crystal, space group, theory, cell volume V (28 atoms) [Å³]
NaBa2SrCaB3N6, C2/m, HSE06, 452.2